Calculated properties

Compound, Symmetry, Case, Method, Mixing enthalpy [meV per atom], Interaction parameter Ω [eV per shared site], net spin magnetization [μB/atom], Theoretical density [g/cm^3], Relative volume deviation from Vegard's law [%]
BiAl₀.₂₅Fe₀.₇₅O₃, R3c, substitutionally disordered alloy, r2SCAN+U, 9.6, 0.256, 0.00, 8.31, 0.4
Sc₀.₅Fe₀.₅F₃, R3̄c, substitutionally disordered alloy, r2SCAN+U, 7.6, 0.121, 0.00, 3.17, -2.0